First-principles data

Ba2HfZrO6 [P4/mmm]; DFT (LDA); volume of the unit cell (10 atoms) 141.3 Å³
In2GaAl2As5 [R3m]; DFT-PBEsol; unit cell volume (hexagonal axes) 747.5 Å³; number of atoms in the cell 30; volume per atom 24.92 Å³
YSc2Pt9 [P4/mmm]; DFT (r2SCAN); cell volume (12 atoms) 194.8 Å³
Sc4Nb4F27 [P-1]; DFT (r2SCAN); conventional cell volume (Z = 1) 481.6 Å³
Co(ClO4)2 [R-3]; DFT (r2SCAN); cell volume (hexagonal axes) 442.2 Å³; number of atoms in the cell 33
InGaAsSb [R3m]; DFT (LDA); unit cell volume (hexagonal axes) 333.9 Å³; number of atoms in the cell 12; volume per atom 27.82 Å³
LaFeTe3 [Pm-3m]; DFT-PBE; conventional cell volume (Z = 1) 143.2 Å³; volume per atom 28.64 Å³
IrBi2 [P2_1/c]; revPBE; cell volume V (Z = 4) 312.4 Å³
Cu5Al3 [Cmmm]; DFT (r2SCAN); unit cell volume (Z = 2) 199.5 Å³; volume per atom 12.47 Å³
Mo2Rh [Fd-3m]; hybrid DFT (HSE06); cell volume V 367.4 Å³; number of formula units Z 8
CsRbAu2S4 [P4/m]; DFT-PBEsol; cell volume V 218.9 Å³; number of atoms in the cell 8
Ge3Sn [R3m]; DFT-PBE; volume of the conventional unit cell (hexagonal axes) 323.4 Å³; number of formula units Z 3
Pd7PbAs2 [Fmmm]; DFT-PBEsol; cell volume V (Z = 4) 657.3 Å³; volume per atom 16.43 Å³
Te [C2/m]; DFT-PBEsol (remark: doubtful); volume of the conventional unit cell 62.38 Å³; number of atoms in the cell 2
1T-NbS2 [P-3m1]; r2SCAN+rVV10; cell volume V (3 atoms) 58.57 Å³
Ge4SnSSe4 [R3m]; hybrid DFT (HSE06); volume of the conventional unit cell (hexagonal axes, 30 atoms) 713.9 Å³